Calculated properties

Q: What does r2SCAN+rVV10 give for CsSmMgCl6 (P312)?
A: The mean electron effective mass is 3.60 m_e.

Task: estimate the r2SCAN+rVV10 result for cubic Ce3Au3Sb4 (I-43d).
Answer: energy above hull 0.0 meV/atom, cohesive energy 4.55 eV/atom, density 9.71 g/cm³ and formation energy with spin-orbit coupling -0.991 eV/atom

Task: estimate the r2SCAN+U shifted to the HSE06 gap result for rhombohedral Fe5Cr(PO4)6 (R3).
Answer: refractive index at 589 nm (across c) 1.92 and refractive index at 589 nm (along c) 2.01

Q: What does r2SCAN+rVV10 give for trigonal Ti2Te3 (P-31c)?
A: The net magnetic moment is 0.17 μB/atom.